Within GGA-PBEsol, AlGaHgSe₄ (space group I4̄) is found to have an atomic volume of 25.3 Å^3/atom.
Within GGA-PBEsol, KRbH2F4 (space group I422) is found to have a lowest zone-center optical phonon frequency (negative if imaginary) of 82.16 cm⁻¹, a mean electronic dielectric constant ε∞ of 1.967, a long-wavelength index of refraction (isotropic average) of 1.403 and an optical birefringence (extraordinary minus ordinary) of -0.019.
Within r²SCAN, Al₂W₃V₃ (space group R32) is found to have a magnetization of 0.086 T and a spin polarization at the Fermi level of -38 %.
FeTaB₄ (space group P6/mmm) was studied in r2SCAN with spin–orbit coupling, where its magnetocrystalline anisotropy constant equals 0.36 MJ/m³ and its MAE equals 0.11 meV per magnetic atom.
AlPdTa (space group I4mm) was studied in r²SCAN, where its incompressibility equals 190 GPa.
AuMoZrHf (space group P4mm) was studied in r²SCAN, where its bare plasma frequency ωpl equals 4.74 eV, its Fermi-surface rms average of vF equals 4.68 ×10⁵ m/s, its electrical resistivity times electron MFP equals 10.9 ×10⁻¹⁶ Ω m², its ωp,min equals 4.71 eV, its ωp,max equals 4.81 eV and its resistivity–mean free path product along the best axis equals 10.8 ×10⁻¹⁶ Ω m².
Sn₃HfO₅ (space group P2₁/c) was studied in r2SCAN+rVV10, where its atomic volume equals 15.2 Å^3/atom.
Within EAM (force field), ZrCu8 (space group I4/mmm) is found to have an atomic volume of 12.4 Å^3/atom.
Within r2SCAN+rVV10, LiSrHoSe3 (space group C2/m) is found to have an average atomic basin volume of lithium from Bader analysis of 4.0 Å3, an average atomic basin volume of strontium from Bader analysis of 19.3 Å3, an average atomic basin volume of holmium from Bader analysis of 15.8 Å3 and an average atomic basin volume of selenium from Bader analysis of 36.9 Å3.
Within r²SCAN, PdAg2 (space group P-3m1) is found to have a theoretical density of 10.91 g/cm^3, a mean nearest-neighbour distance of 2.820 Å, an a of 2.852 Å, a lattice parameter c of 6.962 Å and an average distance from the Ag site to its 12 nearest neighbors of 2.855 Å.
A C atom occupying an As lattice site (C(As)) in icosahedral boron arsenide (B₆As) was studied in HSE, where its (0/-) acceptor level above the valence band equals 0.14 eV and its (0/-) acceptor level below the conduction band equals 3.26 eV.
YPm₃Na₄S₈ (space group R3̄m) was studied in r2SCAN shifted to the HSE06 gap, where its index of refraction at 589 nm for light polarized perpendicular to the c-axis equals 2.40 and its refractive index along the c axis at 589 nm equals 2.25.